At the r2SCAN level, triclinic copper manganese oxide (Cu₃Mn₂O₈) (space group P1̄) shows a site-averaged Mn spin moment (incl. induced contributions) of 1.72 μB.
According to r2SCAN, Fe2SnSb2 (space group C2/c) has a maximum local spin magnetic moment μ_spin within a sphere of 2.50 μB and a relative energy of the lowest-lying non-altermagnetic spin structure (lowest altermagnet taken as zero) of -122 meV per magnetic atom.